Computed values

NpH2Br8 in C2/m by r2SCAN+rVV10 → NN H–Br separation 1.43 angstrom, NN Np–Br separation 2.61 angstrom
NaRuO4 in I4_1/a by r²SCAN → NN Ru–O separation 1.73 angstrom, NN Na–O separation 2.48 angstrom
RbNd(CO3)2 in C2/c by r²SCAN → NN C–O separation 1.27 angstrom, NN Nd–O separation 2.39 angstrom, NN Rb–O separation 2.89 angstrom
Ca2MnTaO6 in P-1 by r2SCAN+U → NN Mn–O separation 1.90 angstrom, NN Ta–O separation 1.96 angstrom, NN Ca–O separation 2.34 angstrom
BiCm3Ru4O14 in C2 by r²SCAN → NN Ru–O separation 1.98 angstrom, NN Bi–O separation 2.24 angstrom, nearest-neighbour distance d(Cm–O) 2.24 angstrom
Pd4SnTe in Cmcm by r²SCAN → NN Pd–Te separation 2.73 angstrom, NN Pd–Sn separation 2.74 angstrom
V2I3Br3 in Pm by r2SCAN+U+rVV10 → NN V–Br separation 2.56 angstrom, NN V–I separation 2.75 angstrom
C8H14CaCl2N6O4 in P-1 by r2SCAN+rVV10 → NN Ca–O separation 2.30 angstrom
Cs2PbCuF6 in Fm-3m by r²SCAN → NN Cu–F separation 2.05 angstrom, NN Pb–F separation 2.44 angstrom, NN Cs–F separation 3.18 angstrom
Rb2LiCuCl4 in Fddd by r2SCAN+rVV10 → NN Cu–Cl separation 2.31 angstrom, NN Li–Cl separation 2.34 angstrom, NN Rb–Cl separation 3.34 angstrom
Ca3Au4Sn2 in C2/m by r²SCAN → NN Au–Sn separation 2.72 angstrom, NN Ca–Au separation 3.08 angstrom
Cs2TcBr2Cl4 in C2/m by r2SCAN+rVV10 → NN Tc–Cl separation 2.37 angstrom, NN Tc–Br separation 2.52 angstrom, NN Cs–Cl separation 3.58 angstrom
CsPtNpO6 in Imma by r²SCAN → NN Pt–O separation 1.94 angstrom, NN Np–O separation 2.00 angstrom, NN Cs–O separation 3.17 angstrom
TiCu4ZnAl2 in P4/mmm by r²SCAN → NN Cu–Al separation 2.55 angstrom, NN Cu–Zn separation 2.55 angstrom, NN Ti–Cu separation 2.63 angstrom
YInTe2 in P2/m by r2SCAN+rVV10 → NN Y–Te separation 3.08 angstrom, NN In–Te separation 3.16 angstrom
Rb2Np2SnSe6 in C2/m by r2SCAN+rVV10 → NN Np–Se separation 2.84 angstrom, NN Sn–Se separation 3.00 angstrom, NN Rb–Se separation 3.44 angstrom